Calculated properties

compound  symmetry  case  method  Eg (G0W0/HSE06) [eV]  G0W0/HSE06 lowest spin-allowed direct bandgap [eV]  splitting between majority- and minority-spin conduction band edges in HSE06-based G0W0 [eV]  valence band edge spin splitting (HSE06+G0W0) [eV]  measured
Cs2CrF6  #225  start: HSE06  G₀W₀@HSE06  5.17  5.18  1.36  1.85  -
FeVF6  R-3  start: HSE06  G₀W₀@HSE06  4.31  4.46  2.09  2.98  -
ZnNiF4  #65  start: HSE06  G₀W₀@HSE06  7.70  7.74  0.00  0.00  -
vanadium antimonate  #109  start: HSE06  G₀W₀@HSE06  2.17  2.77  0.27  2.13  -
CoFe2SiO6  R3  start: HSE06  G₀W₀@HSE06  2.88  3.55  2.26  0.59  -
manganese(II) fluoride  #225  start: HSE06  G₀W₀@HSE06  7.51  7.53  0.00  0.00  MnF2 (rutile, P42/mnm): band gap = 9.0 eV
NiBr2Cl2  P-3m1  start: HSE06  G₀W₀@HSE06  2.50  2.74  0.95  0.00  -